Simulation summary

According to the study of a defect (r²SCAN, against HSE06's band edges), F(O) in tausonite (SrTiO₃) has a defect's formation energy in mid-gap, under the growth that favours it of -1.55 eV.

According to the study of a defect (r²SCAN, against HSE06's band edges), Ga on Si's site in Ag2CdSiSe2S2 (space group C2) has a defect's formation energy in mid-gap, under the growth that favours it of 0.16 eV.

According to the study of a defect (r²SCAN, against HSE06's band edges), F(O) in Te₂O₅ (space group P2₁) has a defect's formation energy in mid-gap, under the growth that favours it of 0.01 eV.

At the the study of a defect (r²SCAN, against HSE06's band edges) level, Asᵢ in InSb shows a defect's formation energy in mid-gap, under the growth that favours it of 2.03 eV and an interstitial's formation energy in mid-gap, from its element of 1.74 eV.

At the the study of a defect (r²SCAN+rVV10, against HSE06's band edges) level, Ga on C's site in C6H4B2N2SeCl6 (space group C2/c) shows a defect's formation energy in mid-gap, under the growth that favours it of 6.25 eV.

At the the study of a defect (r²SCAN, against HSE06's band edges, with one trapped carrier's self-interaction removed) level, Lu on Ge's site in Ge3N4 (space group P31c) shows a defect's formation energy in mid-gap, under the growth that favours it of 2.52 eV.

At the the study of a defect (r²SCAN+rVV10, against HSE06's band edges, with one trapped carrier's self-interaction removed) level, Zn(Ga) in BaGaF₅ (space group P2₁2₁2₁) shows a defect's formation energy in mid-gap, under the growth that favours it of -0.91 eV.

At the the study of a defect (r²SCAN+rVV10, against HSE06's band edges) level, Zn(Al) in AlGeSe (space group R3̄m) shows a defect's formation energy in mid-gap, under the growth that favours it of -0.22 eV.

At the the study of a defect (r²SCAN, against HSE06's band edges) level, Pt(Y) in Y₂Mo₃O₁₂ (space group Pba2) shows a defect's formation energy in mid-gap, under the growth that favours it of 2.16 eV.

According to the study of a defect (r²SCAN, against HSE06's band edges, with one trapped carrier's self-interaction removed), Naᵢ in Zn₃Mo₂O₉ (space group P2₁/m) has a defect's formation energy in mid-gap, under the growth that favours it of 0.12 eV and an interstitial's formation energy in mid-gap, from its element of -2.33 eV.

According to the study of a defect (r²SCAN+rVV10, against HSE06's band edges), interstitial H in SrCaMgP2 (space group Cmc21) has a defect's formation energy in mid-gap, under the growth that favours it of 1.15 eV.

At the the study of a defect (r²SCAN, against HSE06's band edges) level, Cuᵢ in monoclinic LaTaO₄ shows a defect's formation energy in mid-gap, under the growth that favours it of 1.47 eV and an interstitial's formation energy in mid-gap, from its element of 1.47 eV.

At the the study of a defect (r²SCAN+rVV10, against HSE06's band edges, with one trapped carrier's self-interaction removed) level, Be(B) in h-BN (space group P6₃/mmc) shows a defect's formation energy in mid-gap, under the growth that favours it of 1.49 eV.

According to the study of a defect (r²SCAN+rVV10, against HSE06's band edges), N(O) in SiOS₃ (space group P3₁) has a defect's formation energy in mid-gap, under the growth that favours it of 1.80 eV.

According to the study of a defect (r²SCAN, against HSE06's band edges), Cu(Ti) in TiSnO₄ (space group Cmmm) has a defect's formation energy in mid-gap, under the growth that favours it of 1.79 eV.

According to the study of a defect (r²SCAN, against HSE06's band edges, with one trapped carrier's self-interaction removed), Brᵢ in A-type Dy₂O₃ has a defect's formation energy in mid-gap, under the growth that favours it of 4.20 eV and an interstitial's formation energy in mid-gap, from its element of 3.12 eV.